Computed values

MS-PBEl gives TaNiGa (F-43m) (-1% biaxial strain in the (001) plane) a strain energy E_s of 3.597 meV/atom and a mean in-plane stress (negative in compression) of -3.551 GPa.
r2SCAN predicts that Ti2GaSiN5 (C2/c) has a formation energy per atom of -1.27 eV atom⁻¹.
HSE06 gives a H interstitial defect (H(i)) in In2ZnAg2S5 (Cm) an ε(+/0) − E_v of 1.22 eV and an E_c − ε(+/0) of 0.02 eV.
LDA predicts that Sb incorporated on the Ge sublattice (SbGe) in Sc3GeTe2 (C2/c) (1/6 substitution) (remark: doubtful: it includes the strain energy of another functional's geometry) has a ΔE_sub of -0.10 eV.
HSE06 predicts that InF2 (C2/c) has a high-frequency dielectric constant of 3.12, a RI of 1.77, a refractive index anisotropy (Δn) of 0.076, a below-bandgap Fresnel reflectance of 0.077 and an α_e of 4.89 Å³ per formula unit.
Boltzmann equation in r²SCAN+rVV10 predicts that CsSbTe2Se2 (P-1) (temperature: 300) has an average κ_lat (r2SCAN+vdW, 300 K) of 0.47 W/(m·K), a lowest directional κ_L at 300 K (r2SCAN, phonon BTE) of 0.38 W/(m·K), a highest-to-lowest directional ratio of lattice thermal conductivity κ_l at 300 K obtained by solving the BTE with r2SCAN force constants of 1.56, a mean relative spectral width of the phonon modes at 300 K from Boltzmann transport theory at the r²SCAN level of 5.29 % and a wave-like tunneling fraction of the lattice thermal conductivity at 300 K from the Boltzmann transport equation with r2SCAN of 26.88 %.
r²SCAN+rVV10 predicts that Mg3PdO6H6Cl2 (C2/m) has a K_0 of 44 GPa.
r2SCAN predicts that NbTi2CN2 (P6_3mc) has a shear modulus G of 195 GPa and an E of 480 GPa.
r2SCAN predicts that Pt3IrMg4 (P4/mmm) has a Fermi-level density of states g(E_F) in the presence of SOC of 0.18 per eV per atom and a SOC-corrected cohesive energy of 4.32 eV atom⁻¹.
optB86b-vdW predicts that CuPSe (Pmn21) has a mean density of states in a window of roughly ±0.2 eV centred on E_F of 0.412 states/eV per atom.
r²SCAN+rVV10 gives SnK2Br4 (P2_12_12) a C11 of 30.1 GPa, a C12 of 11.9 GPa, a C13 of 12.2 GPa, a C22 of 21.8 GPa, a C23 of 11.9 GPa and a C33 of 19.6 GPa.
r2SCAN predicts that Rh2Fe3 (I4/mmm) has a spontaneous magnetization of 2.04 T and a P(E_F) of -70 %. Measurements on Fe0.6Rh0.4 (alloy) find a saturation moment per atom of 2.26 μB (0 K).